DFT results

* Ag7Ni [C2/m]: r2SCAN average distance from the Ni site to its 12 nearest neighbors 2.780 angstrom